Computed values

crystal; symmetry; case; functional; remark; result
cubic calcium difluoride; -; Ca vacancy; r²SCAN with HSE06 band edges; -; "no. of unpaired e⁻ (charge +1) 1; no. of unpaired e⁻ (charge 0) 0.00; no. of unpaired e⁻ (charge -1) 1; no. of unpaired e⁻ (charge -2) 0.00"
CdGa4P4S; R3m, #160; O substituting for P, site 3a at 0 0 0.05; r²SCAN with HSE06 band edges; -; "no. of unpaired e⁻ (charge +1) 0.00; no. of unpaired e⁻ (charge 0) 1; no. of unpaired e⁻ (charge -1) 0.00"
PbUO4; Pbcm; Bi on Pb's site; r²SCAN with HSE06 band edges; further charges may be stable; "no. of unpaired e⁻ (charge +1) 0.00; no. of unpaired e⁻ (charge 0) 1"
BaV2O6; C222; O vacancy, site 8l at 0.17 0.0 0.7; r²SCAN with HSE06 band edges; further charges may be stable; "no. of unpaired e⁻ (charge +2) 0.00; no. of unpaired e⁻ (charge +1) 1"
Ca3Zn3Te2O12; Ia-3d, #230; Ca antisite on the Zn site; r²SCAN with HSE06 band edges; -; "no. of unpaired e⁻ (charge +1) 1; no. of unpaired e⁻ (charge 0) 0.00"
magnesium ditantalate; P4_2/mnm, #136; Mg antisite on the Ta site; r²SCAN with HSE06 band edges; further charges may be stable; "no. of unpaired e⁻ (charge -2) 1; no. of unpaired e⁻ (charge -3) 0.00"
scheelite LuNbO4; I41/a; Lu vacancy; r²SCAN with HSE06 band edges; further charges may be stable; "no. of unpaired e⁻ (charge +2) 1; no. of unpaired e⁻ (charge -1) 0.00; no. of unpaired e⁻ (charge -3) 0.00"
La2GaN3; C2/c, #15; Mg substituting for Ga; r²SCAN with HSE06 band edges; further charges may be stable; "no. of unpaired e⁻ (charge 0) 1; no. of unpaired e⁻ (charge -1) 0.00"